First-principles data

- delafossite ScAgO₂, Ag-site vacancy (V_Ag), atomic chemical potentials pinned by the products of host decomposition: r2SCAN with HSE06 band edges defect formation energy at the valence band maximum (q = 0) 2.40 eV, defect formation energy at the valence band maximum (q = -1) 2.47 eV
- ErNaS₂ in R3̄m, rhombohedral: DFT-r2SCAN density of states effective mass for electrons 1.4 m_0, NC (300 K) 4.1e+19 cm^-3, gap to the next-higher conduction band 2.78 eV, effective mass (holes) 0.94 m_0, hole DOS effective mass 1.9 m_0, effective density of states for holes at T = 300 K 6.5e+19 cm^-3
- In₂SrP₂ in P6₃/mmc, hexagonal, neutral In-site vacancy (V_In): r2SCAN+rVV10 M_tot(with vacancy) − M_tot(pristine) 0.00 Bohr magnetons
- Cu₁₂Sr in I4/mmm, tetragonal: DFT-r2SCAN g(EF) 0.30 per eV per atom
- Ag₂Cu₂ScMg in Imm2, orthorhombic: DFT-HSE06 incompressibility 88 GPa
- Ba2ScO3Cl in P4/nmm: r2SCAN shifted to the HSE06 gap refractive index at 589 nm (E ⊥ c) 1.93, refractive index at 589 nm for light polarized along c 1.96
- ThK₂SeS₂ in C2/m, monoclinic, Se-site vacancy (V_Se): r2SCAN+rVV10 with HSE06 band edges (remark: further charges may be stable) (2+/1+) CTL above the VBM 1.89 eV, (2+/1+) CTL below the CBM 1.77 eV, (1+/0) CTL above the VBM 3.01 eV, (1+/0) CTL below the CBM 0.66 eV
- Mg4RuGa5 in I4mm: DFT-r2SCAN ε2^inter(0.5 eV) 28, ε2^inter(0.75 eV) 34, ε2^inter(1 eV) 43, ε2^inter(1.25 eV) 54, ε2^inter(1.5 eV) 49, ε2^inter(2 eV) 31
- ScNbSb in I4/mmm: DFT-r2SCAN E_f -0.71 eV atom⁻¹
- SnBrCl in Pnma, orthorhombic, conduction-band electrons: r2SCAN+SOC (PF/τ)_max (300 K) 11 ×10¹⁰ W/(m K² s), (PF/τ)_max (600 K) 22 ×10¹⁰ W/(m K² s), (PF/τ)_max (900 K) 33 ×10¹⁰ W/(m K² s)
- CoZn₃YBaO₇ in Cmc2₁, orthorhombic: r2SCAN+U cobalt electric field gradient (Vzz) 17.9 ×10²¹ V/m², EFG asymmetry parameter η at the Co site 0.14, Co NQCC (absolute value) 182 MHz, highest NQR transition frequency for Co 39.0 MHz
- melt-quenched amorphous ZrO₂, Sb substitutional on Zr (Sb_Zr), mean across sites: DFT-r2SCAN (remark: the same calculation in HSE06 failed its lab check; a learned potential made the glass) (1+/0) CTL above the VBM 2.97 eV, (0/1-) CTL above the VBM 1.86 eV, (1+/1-) CTL above the VBM 2.41 eV
- Fe₄BaO₇ in P6₃/m, hexagonal: r2SCAN+U and HSE06 ωLO,max 811 cm-1
- AlCuAg₂O₄ in P2/m, monoclinic: DFT-r2SCAN E_f -1.35 eV atom⁻¹
- Ag₂CaSiF₈ in P2/m, monoclinic: DFT-r2SCAN E_f -2.83 eV atom⁻¹
- Ba₄As₂Cl in R3̄m, rhombohedral: r2SCAN+rVV10 3p-projected electron count per Cl site in the occupied bands 5.8, barycentre of the filled part of the Cl 3p band referenced to the Fermi energy -6.01 eV